ZnNiSb2S5 (#13)
functional: r2SCAN+rVV10
magnetic moment: 0.00 μB per formula unit

K2Li2RhO4 (#12)
functional: mTASK
remark: another spin order may be lower
net moment: 1.00 μB/formula unit

B2 TiCu
functional: PW91
magnetic moment: 0.87 μB/formula unit

La5GeTe4 (I4/m)
functional: r2SCAN+rVV10
total spin moment per formula unit: 0.00 μB

HfV2 (#194)
functional: DFT (r2SCAN)
magnetic moment: 0.00 μB per formula unit

BaCoSi (#129)
functional: DFT (PBEsol)
net magnetic moment: 0.13 μB/formula unit

Pd6In2B (Fm-3m)
functional: DFT (r2SCAN)
net magnetic moment: 0.00 μB per formula unit

B2 cobalt aluminide (#221)
functional: OFR2
net magnetic moment: 0.00 μB/formula unit

Tl2SnS3 (#63)
functional: DFT (PBE)
magnetic moment per formula unit: 0.00 μB

MgTa2N4 (#227)
functional: DFT (r2SCAN)
total spin moment: 0.00 μB per formula unit

BaCo2(AsO4)2 (R-3)
functional: r2SCAN+U
remark: the magnetic order is undecided
total magnetic moment: 6.00 μB/formula unit

FrRuF6 (R-3m)
functional: hybrid DFT (HSE06)
remark: other calculations of this phase find no net moment
net magnetic moment: 3.00 μB/formula unit

Zn2TeS (#115)
functional: r2SCAN+rVV10
magnetic moment: 0.00 μB/formula unit

cubic perovskite barium zirconate
functional: r2SCAN+rVV10
total spin moment: 0.00 μB/formula unit

Fe2CoCu (#10)
functional: LAK
remark: another spin order may be lower
magnetic moment per formula unit: 7.53 μB

Zn3Se6O13 (#15)
functional: DFT (r2SCAN)
net magnetic moment: 0.00 μB/formula unit

AgAlSeS (#24)
functional: DFT (r2SCAN)
total magnetic moment: 0.00 μB per formula unit

NpCuSbO (#129)
functional: WC
remark: another spin order may be lower
total magnetic moment: 3.29 μB per formula unit

NiSnSb2S6 (#31)
functional: r2SCAN+rVV10
total magnetization per formula unit: 0.00 μB

MnAu4 (#12)
functional: HSEsol
remark: not the ground state
total magnetic moment: 0.00 μB per formula unit

CuAsTe (#62)
functional: r2SCAN+rVV10
total magnetic moment: 0.00 μB per formula unit

Ca8LaPt6 (#148)
functional: r2SCAN+rVV10
total magnetic moment: 0.00 μB/formula unit

Zr3ZnO (Pm-3m)
functional: DFT (r2SCAN)
magnetic moment: 0.00 μB/formula unit

Sc2CoNi3Si4 (P-4m2)
functional: DFT (r2SCAN)
net moment per formula unit: 0.00 μB

MnGeO4 (#109)
functional: DFT (r2SCAN)
total magnetic moment: 0.00 μB per formula unit

CsHg2F6 (#123)
functional: hybrid DFT (HSE06)
net magnetic moment: 0.00 μB/formula unit

CsFe2(PO4)2 (I-4)
functional: DFT (r2SCAN)
total magnetization per formula unit: 0.00 μB

Cu2RhIrO4 (#166)
functional: DFT (r2SCAN)
magnetic moment per formula unit: 0.00 μB

KY18Cu5Si6S42 (#146)
functional: r2SCANh
total magnetic moment: 0.00 μB/formula unit

VO (vanadium monoxide) (#187)
functional: r2SCAN+U+rVV10
net magnetic moment: 0.00 μB/formula unit

YbCu2Al2 (#139)
functional: DFT (r2SCAN)
net magnetic moment: 0.00 μB/formula unit

HgSn6 (Cmcm)
functional: r2SCAN+rVV10
total magnetic moment: 0.00 μB per formula unit